Calculations on wurtzite AlAs (P63mc) (+2% uniaxial strain along [0001], other dimensions held) with DFT (PBEsol) yield a hole conductivity effective mass (directional harmonic mean) of 0.264 m_0, a strain-induced change in total energy of 4.017 meV per atom and a stress along the uniaxial loading direction (positive for tension) of 2.832 GPa.